First-principles data

tetragonal NiCu₃ [I4/mmm] / PET-OMat-S (machine-learned potential) / volume of the unit cell (16 atoms): 183.6 Å³
NaAlTe2 [I-42d] / r2SCAN+rVV10 / volume of the unit cell (Z = 4): 527.2 Å³ / volume per atom: 32.95 Å³
CuSe [P42/mmc] / PBE+D4 / volume of the unit cell (4 atoms): 83.37 Å³ / volume per atom: 20.84 Å³
hexagonal K₂AgAuS₂ [P6̄m2] / MACE-MPA-0 (machine-learned potential) / volume of the unit cell: 157.3 Å³ / number of formula units Z: 1
tetragonal YRh₂NiB [P4/mmm] / PET-OMat-S (machine-learned potential) / volume of the unit cell: 70.78 Å³ / number of formula units Z: 1
triclinic Co₂Pt₃NiCuAu [P1̄] / MACE-MPA-0 (machine-learned potential) / volume of the unit cell (Z = 2): 223.6 Å³ / volume per atom: 13.97 Å³
monoclinic PbCd₅S₂Se₄ [Cm] / MACE-MPA-0 (machine-learned potential) / volume of the unit cell (Z = 2): 729.2 Å³
KLiS2O7 [C2] / DFT-HSE06 / volume of the unit cell (22 atoms): 354.0 Å³
cubic Mg₂Cu₆C [Fm3̄m] / SCAN / volume of the unit cell (36 atoms): 435.0 Å³
scheelite LaNbO₄ / DFT-PBE / volume of the unit cell (24 atoms): 345.6 Å³
SeBr [Aea2] / rev-vdW-DF2 / volume of the unit cell: 456.9 Å³ / number of atoms in the cell: 16
Sr3VN3 [P63/m] / DFT-r2SCAN / volume of the unit cell (14 atoms): 276.1 Å³